DFT results

Calculations on tetragonal Ba$_{2}$Rh$_{2}$GeSi (P4mm, No. 99) with r2SCAN+rVV10 yield a hyperbolic window width of 0.01 eV and an average interband ε₂ between 800 and 2500 nm of 22. Calculations on monoclinic Cu$_{6}$Sn (C2/m, No. 12) with DFT (r2SCAN) yield a density of 8.85 g cm⁻³, a cohesive energy of 3.79 eV atom⁻¹ and a N(E$_{F}$) of 0.303 per eV per atom. Calculations on a V$_{\mathrm{O}}$ center in ilmenite-type zinc metatitanate (R$\bar{3}$, No. 148) with r2SCAN with HSE06 band edges (remark: further charges may be stable) yield a zero-phonon line (ZPL) for hole capture at q = 0 of 3.24 eV, a Franck–Condon shift for hole capture at charge 0 of 1.23 eV, a mean phonon energy E$_{ph}$ for capture of a hole by the 0 charge state of 42 meV, a lower-bound estimate of the Huang–Rhys parameter S for hole trapping in charge state 0 of 29.3, a classical hole capture barrier from the configuration coordinate diagram (initial charge 0) of 0.81 eV and an emission peak energy for radiative hole capture in charge state 0 of 2.01 eV. With DFT (r2SCAN), we obtain for orthorhombic zinc silicon nitride (Pna2$_{1}$, No. 33) (at a temperature of 600 K) a cubic anharmonic force as a percentage of the harmonic force at classical thermal displacements of 17, a four-phonon scattering as a percentage of all scattering of heat-carrying phonons of 7 and a wave-like tunneling share of κ$_{L}$ in percent of 2. Calculations on cubic Nb$_{6}$PtGa (Pm$\bar{3}$, No. 200) with r2SCAN+SOC yield a cell volume per atom of 17.2 A^3/atom. Calculations on tetragonal Mn$_{3}$Co$_{4}$Pt (P$\bar{4}$m2, No. 115) with DFT (r2SCAN) (remark: doubtful) yield a density of states within about 0.2 eV of the Fermi energy of 0.431 states/eV per atom, a spin polarization near E$_{F}$ of -44.44 % and a maximum local spin moment of 3.887 μ_B. With r2SCAN+U shifted to the HSE06 gap, we obtain for Na2TlCeBr6 (R3) an ordinary index n$_{o}$ at 589 nm (E ⊥ c) of 1.74 and a refractive index for 589 nm light polarised parallel to the c-axis of 1.72. Calculations on the tantalum (110)/hafnium oxide (001) (baddeleyite structure) interface with r2SCAN+rVV10 yield a vertical distance across the interface of 1.43 angstrom. With r2SCAN+U, we obtain for monoclinic Sr$_{2}$Mn(OH)$_{6}$ (P2$_{1}$/c, No. 14) a K/μ of 1.92, a longitudinal speed of sound of 4.99 km s⁻¹, a transverse speed of sound of 2.77 km s⁻¹, an average speed of sound of 3.08 km s⁻¹, a θ$_{D}$ of 428 K and an amorphous limit of the lattice thermal conductivity of 1.3 W m-1 K-1. Calculations on HfRuTiSi2 (I-4m2) with HISS yield a density of states within about 0.2 eV of the Fermi energy of 0.367 states/eV per atom, a Hill-averaged shear modulus G$_{H}$ of 77.31 GPa, a VRH Young's modulus of 204.9 GPa, a c$_{11}$ of 276.2 GPa, a c$_{12}$ of 146.9 GPa and a c$_{13}$ of 143.4 GPa. Calculations on O vacancy in Cs3IO5 (Cmcm) (site 8g at 0.19 0.75 0.25) with r2SCAN with HSE06 band edges (remark: further charges may be stable) yield a luminescence band width at 300 K for capture of an electron by the defect with charge +1 of 0.66 eV. With DFT (r2SCAN), we obtain for orthorhombic Zr$_{2}$S (Pnnm, No. 58) (at a temperature of 300 K) a 50% quantile of the κ$_{L}$-weighted phonon frequency distribution of 67 cm⁻¹ and a 90% quantile of the κ$_{L}$-weighted phonon frequency distribution of 130 cm⁻¹. With r2SCAN+U, we obtain for trigonal NaPuVF$_{6}$ (P$\bar{3}$1c, No. 163) a cell volume per atom of 14.8 A^3/atom. Calculations on a V$_{\mathrm{S}}$ center in monoclinic Ac$_{3}$Si$_{2}$S$_{8}$I (C2/c, No. 15) (at (0.22, 0.43, 0.41), Wyckoff 8f) with r2SCAN+rVV10 with HSE06 band edges (remark: further charges may be stable) yield a (2+/0) level relative to the valence band maximum of 1.55 eV, a (2+/0) level's depth below the conduction band minimum of 2.45 eV, a (0/-) level relative to the valence band maximum of 3.65 eV, a (0/-) level's depth below the conduction band minimum of 0.36 eV, a (-/2-) level relative to the valence band maximum of 3.68 eV and a (-/2-) level's depth below the conduction band minimum of 0.33 eV. With r2SCAN with spin–orbit coupling, we obtain for electrons in CaP2N4 (Cc) a thermopower at 600 K for a doping level of 1e+18 cm⁻³ of -682 μV K⁻¹, a thermopower at 600 K for a doping level of 1e+19 cm⁻³ of -485 μV K⁻¹, a thermopower at 600 K for a doping level of 1e+20 cm⁻³ of -298 μV K⁻¹ and a thermopower at 600 K for a doping level of 1e+21 cm⁻³ of -149 μV K⁻¹. Calculations on electrons in triclinic Lu$_{4}$Zr$_{3}$O$_{12}$ (P$\bar{1}$, No. 2) with r2SCAN with spin–orbit coupling yield a thermopower at 900 K for a doping level of 1e+18 cm⁻³ of -740 μV K⁻¹, a thermopower at 900 K for a doping level of 1e+19 cm⁻³ of -542 μV K⁻¹, a thermopower at 900 K for a doping level of 1e+20 cm⁻³ of -345 μV K⁻¹ and a thermopower at 900 K for a doping level of 1e+21 cm⁻³ of -155 μV K⁻¹. With DFT (r2SCAN), we obtain for hexagonal Ti$_{5}$GaSb$_{3}$ (P6$_{3}$/mcm, No. 193) a density of 6.97 g cm⁻³, a formation energy with respect to competing phases of -36 meV/atom, a cohesive energy of 4.37 eV atom⁻¹ and a N(E$_{F}$) of 0.53 per eV per atom. With r2SCAN+rVV10, we obtain for monoclinic HgGa$_{2}$Br$_{8}$ (C2/m, No. 12) an E$_{hull}$ of 8 meV/atom, a cohesive energy of 2.50 eV atom⁻¹, a density of 4.66 g cm⁻³ and a formation energy per atom including spin-orbit coupling of -0.804 eV atom⁻¹. With DFT (r2SCAN), we obtain for orthorhombic Eu$_{2}$ZnP$_{2}$ (Cmc2$_{1}$, No. 36) a net magnetic moment μ of 2.80 Bohr magnetons per atom. With r2SCAN+rVV10, we obtain for monoclinic C$_{2}$H$_{9}$N$_{4}$O$_{4}$P (Cc, No. 9) an elastic stiffness constant C$_{11}$ of 49.2 GPa, an elastic stiffness constant C$_{12}$ of 11.6 GPa, an elastic stiffness constant C$_{13}$ of 16.3 GPa, an elastic stiffness constant C$_{22}$ of 25.0 GPa, an elastic stiffness constant C$_{23}$ of 11.9 GPa and an elastic stiffness constant C$_{33}$ of 26.3 GPa. Calculations on the hexagonal LaPdP(0001) surface (P6$_{3}$/mmc, No. 194) (terminated by half a plane of La, with PdP beneath) with DFT (r2SCAN) yield an electron work function of 2.18 eV. Calculations on tetragonal NaCl$_{2}$ (I4/mmm, No. 139) with hybrid DFT (HSE06) yield a lowest zone-center optical phonon frequency (negative if imaginary) of 30.38 cm⁻¹. Calculations on Nd on Sr's site in Sr3B2S6 (C2/c) (site 8f at 0.16 0.49 0.59, in the growth that favours it most) with r2SCAN with HSE06 band edges (remark: further charges may be stable) yield a defect formation energy at the valence band maximum (q = +1) of -1.12 eV, a defect formation energy at the valence band maximum (q = 0) of 1.35 eV and a defect formation energy at the valence band maximum (q = -1) of 4.87 eV. With DFT (r2SCAN), we obtain for monoclinic silica (SiO$_{2}$) (Cc, No. 9) a maximum longitudinal piezoelectric coefficient e$_{33}$* of 0.13 C/m², a largest electromechanical coupling k_t² of 0.9 %, a highest thickness-shear piezoelectric coupling K² of 1.7 %, a largest effective transverse piezoelectric coefficient of a clamped film of 0.16 C/m² and a maximum piezoelectric energy-harvesting figure of merit (FOM) of 0.7 GPa. Calculations on monoclinic Na$_{2}$(HF$_{2}$)F$_{2}$ (P2/m, No. 10) with DFT (r2SCAN) yield a net magnetic moment μ of 0.14 Bohr magnetons per atom. Calculations on monoclinic aluminum bromide (AlBr$_{3}$) (C2/m, No. 12) with r2SCAN+rVV10 yield an E$_{hull}$ of 0.0 meV/atom, a cohesive energy of 3.29 eV atom⁻¹ and a density of 4.12 g cm⁻³. When AlBr3 (P21/c) is measured, the cohesive energy is 262 kcal/mol, or 2.84 eV per atom (298 K) and the density is 3.2 g/cm³ (given as relative density). Calculations on rock-salt ScBi (Fm-3m) with hybrid DFT (HSE06) yield a calculated E$_{gap}$ of 0.00 eV. With r2SCAN with the coupling to phonons, we obtain for cubic Ho$_{4}$Sb$_{3}$ (I$\bar{4}$3d, No. 220) a r2SCAN Sommerfeld coefficient of 24.78 mJ/(mol K²). Calculations on monoclinic Li$_{2}$AuNpO$_{6}$ (C2/m, No. 12) with DFT (r2SCAN) yield a Bader volume averaged over Li sites of 3.1 Å³, a Bader volume averaged over Au sites of 19.3 Å³, a Bader volume averaged over Np sites of 13.5 Å³ and a Bader volume averaged over O sites of 14.5 Å³. With PET-MAD-S 1.6 (machine-learned potential), we obtain for the tetragonal Ti$_{5}$Ru$_{3}$(110) surface (P4/mmm, No. 123) (6.5 Å thin film) a specific surface energy of 2.58 J/m^2. With DFT (r2SCAN), we obtain for triclinic Na$_{4}$Li$_{3}$Ag$_{2}$Mg$_{3}$Te$_{8}$ (P1, No. 1) a formation energy from the elements of -0.93 eV atom⁻¹. Calculations on rhombohedral BiScF$_{6}$ (R$\bar{3}$, No. 148) with DFT (PBEsol) yield a lowest zone-center optical phonon frequency (negative if imaginary) of 38.91 cm⁻¹, a mean electronic dielectric constant ε$_{∞}$ of 2.455, a static refractive index n(0) averaged over directions of 1.567 and an optical birefringence (extraordinary minus ordinary) of 0.004.